DFT results

At the LDA level, monoclinic Zr3S3Se2Te [Cm] (-1.5% equibiaxial strain in (001)) shows a DOS within ~0.2 eV of E_F of 0.154 states/eV per atom. According to r2SCAN, tetragonal KNi2Se2 [I4/mmm] (at 4 GPa) has a DOS within ~0.2 eV of E_F of 1.003 states/eV per atom, a directionally averaged bare plasma frequency of 3.481 eV, a basal-plane Drude plasma energy ħω_p of 3.858 eV, a ħω_p,c of 2.565 eV, a direction-averaged ρλ of 12.71 10⁻¹⁶ Ω m² and an in-plane ρλ product of 9.946 10⁻¹⁶ Ω m². At the r2SCAN level, Nb2GeAs3 [P-4m2] shows a DOS within ~0.2 eV of E_F of 0.243 states/eV per atom. At the HSE06 level, the (110) surface of Ti2Nb2CN3 [P4/mmm] (6.5 Å film) (remark: doubtful) shows a DOS within ~0.2 eV of E_F of 0.322 states/eV per atom. According to rSCAN, tetragonal Zr4PtCu [I422] has a DOS within ~0.2 eV of E_F of 0.998 states/eV per atom. According to HSEsol, tetragonal HfAlGa2 [P4/mmm] has a DOS within ~0.2 eV of E_F of 0.371 states/eV per atom and a Fermi velocity averaged over the Fermi surface of 8.941 10⁵ m/s. At the PBEsol level, hexagonal Zr6NiSe2 [P-62m] shows a DOS within ~0.2 eV of E_F of 0.626 states/eV per atom. At the PBEsol level, Ti2WMoC4 [C2/m] shows a DOS within ~0.2 eV of E_F of 0.324 states/eV per atom, a shear modulus (VRH average) of 224.5 GPa, a Young's modulus (Voigt–Reuss–Hill average) of 546.8 GPa, a ν_VRH of 0.218, a longitudinal wave velocity of the polycrystalline aggregate of 8.408 km s⁻¹ and a shear sound speed (polycrystalline) of 5.049 km s⁻¹. At the r2SCAN+rVV10 level, cubic NbVW2 [Fm-3m] shows a DOS within ~0.2 eV of E_F of 0.744 states/eV per atom and a Fermi velocity averaged over the Fermi surface of 6.140 10⁵ m/s. According to r2SCAN, tetragonal Ba2Au5Sb2As [P-4m2] (remark: doubtful) has a DOS within ~0.2 eV of E_F of 0.267 states/eV per atom. At the PBEsol level, a (11-20) slab of hexagonal Co2PdNi [P-6m2] (5.1 Å thick film) shows a DOS within ~0.2 eV of E_F of 1.373 states/eV per atom, a spin polarisation near the Fermi level of -78.88 % and a largest single-site spin moment (m_max) of 1.988 Bohr magnetons. According to WC, a (110) slab of cubic V2MoMn [F-43m] (8.3 Å thick film) has a DOS within ~0.2 eV of E_F of 1.085 states/eV per atom.